{"compound": "KLiCd2As2", "space_group": "P-3m1", "method": "DFT (r2SCAN)", "total spin moment per formula unit [μB]": 0.00}
{"compound": "GaAsO3", "space_group": "P21", "method": "r2SCAN+rVV10", "total spin moment per formula unit [μB]": 0.00}
{"compound": "HfTiVTe6", "space_group": "P3m1", "method": "rev-vdW-DF2", "remark": "another spin order may be lower", "total spin moment per formula unit [μB]": 1.20}
{"compound": "RbAg5Se3", "space_group": "P4/nbm", "method": "r2SCAN+rVV10", "total spin moment per formula unit [μB]": 0.00}